Simulation summary

Co4CuAgSn8 (space group C2/m) was studied in PBEsol, where its unit cell volume equals 521.1 Å³ and its number of formula units Z equals 2.